Calculated properties

Sr₃Mg₂Al₇ (No. 166) by r2SCAN => NN Al–Al separation 2.87 Å, distance between the nearest magnesium and aluminum atoms 2.88 Å, distance between the nearest strontium and aluminum atoms 3.34 Å, distance between the nearest strontium and magnesium atoms 3.39 Å
Sc₃Pt₄Al₇ (No. 12) by r2SCAN (remark: metallic, and in good metals electrons carry most of the heat) => K/μ 2.76, longitudinal sound velocity vL 5.01 km s⁻¹, shear-wave speed cs 2.48 km s⁻¹, average sound velocity 2.78 km s⁻¹, Debye temperature 322 K, minimum phonon thermal conductivity 0.84 W/(m·K)
Al7BN8 (Cm), Sn on Al's site, site 4b at 0.34 0.24 0.17 by r²SCAN with HSE06 band edges => ε(+/0) − Ev 3.88 eV, Ec − ε(+/0) 1.20 eV, ε(0/−) − Ev 4.06 eV, Ec − ε(0/−) 1.03 eV
wurtzite-derived magnesium germanium nitride by r2SCAN => calculated density 4.42 g/cm³, cohesion energy 4.53 eV per atom; vs experimental value: density = 4.41 g/cm³ (X-ray density, X-ray powder diffraction)
MgGaF₅ (No. 71) by r2SCAN => second-order elastic constant C11 244 GPa, second-order elastic constant C12 51.0 GPa, second-order elastic constant C13 26.9 GPa, second-order elastic constant C22 167 GPa, second-order elastic constant C23 23.3 GPa, second-order elastic constant C33 333 GPa
V₂IrRh₅ (No. 139) by r²SCAN+rVV10 (remark: doubtful: it includes the strain energy of another functional's geometry) => alloy formation enthalpy from the Pm3̄m parent compounds VIr₃ and VRh₃ -5.230 meV/atom
P4/mmm TiAlN2(001) [rock salt (100)] on Fm-3m Mg2Ge(110) by r²SCAN+rVV10 (remark: this method failed a lab check: work of separation) => ideal work of separation (W_sep) 1.20 J m⁻²
MoPd14Cu (P4/mmm) by r2SCAN => average Bader volume of Mo 13.0 Å^3, average Bader volume of Pd 15.1 Å^3, average Bader volume of Cu 11.2 Å^3